First-principles data

AgCuF6 (P312) by r²SCAN -> total spin moment 0.00 μB per formula unit
LiAlGeTe4 (I-4) by r²SCAN+rVV10 -> total spin moment 0.00 μB per formula unit